InAs₇O₁₂ (No. 1) was studied in r²SCAN+D3(BJ), where its unit cell volume (Z = 1) equals 294.6 Å³.